Computed values

PBEsol+U predicts that tetragonal NdRuSi<sub>3</sub> [I4mm] (remark: doubtful: the cell isn't fully relaxed) has a unit cell volume of 175.1 Å³ and a number of formula units Z of 2.

DFT (r2SCAN) predicts that monoclinic Ti<sub>45</sub>Se<sub>16</sub> [C2/m] has a cell volume V of 2009 Å³ and a number of formula units Z of 2.

DFT-LDA predicts that rhombohedral Hf<sub>5</sub>C [R-3m] has a cell volume (hexagonal axes) of 329.8 Å³ and a number of formula units Z of 3.

DFT (r2SCAN) predicts that triclinic TiSn<sub>4</sub>O<sub>10</sub> [P-1] has a unit cell volume of 352.5 Å³ and a number of formula units Z of 2.

DFT (r2SCAN) predicts that tetragonal MnRhZn [I4mm] has a unit cell volume of 83.34 Å³ and a number of formula units Z of 2.

optB88-vdW predicts that CaO (quicklime) has a cell volume V of 110.2 Å³ and a number of atoms in the cell of 8.

DFT (PBEsol) gives trigonal Ti<sub>2</sub>VCN<sub>2</sub> [P3m1] a cell volume of 54.88 Å³, a number of formula units Z of 1 and a volume per atom of 9.147 Å³.

DFT (r2SCAN) predicts that tetragonal Mn<sub>2</sub>Pd<sub>2</sub>AlGe [P4/mmm] has a volume of the unit cell (6 atoms) of 88.08 Å³.

PET-MAD-S 1.6 (machine-learned potential) gives tetragonal MgCdTe<sub>2</sub> [P-4m2] a unit cell volume of 137.6 Å³ and a number of formula units Z of 1.

r²SCAN+rVV10 gives tetragonal TiBi [P4/nmm] a cell volume of 96.96 Å³, a number of atoms in the cell of 4 and a volume per atom of 24.24 Å³.

optB88-vdW predicts that rhombohedral LuH<sub>2</sub>I [R-3m] has a unit cell volume (hexagonal axes) of 401.7 Å³ and a number of atoms in the cell of 24.

rigid-ion Morse (force field) gives MgZnSiO4 [C2/m] a unit cell volume (Z = 4) of 296.2 Å³.

DFT (PBEsol) gives cubic Laves phase SrPd<sub>2</sub> [Fd-3m] a volume of the conventional unit cell of 470.2 Å³, a number of formula units Z of 8 and a volume per atom of 19.59 Å³.

PET-OMAD-S (machine-learned potential) predicts that orthorhombic CuTaSe<sub>3</sub> [Amm2] has a cell volume (10 atoms) of 197.8 Å³ and a volume per atom of 19.78 Å³.

DFT (PBEsol) predicts that orthorhombic ZnTe (zinc telluride) [Pmmn] has a volume of the unit cell of 363.1 Å³ and a number of formula units Z of 6.

DFT (PBEsol) predicts that CePd2Ga2 [#129] has a unit-cell volume (Z = 2) of 183.9 Å³.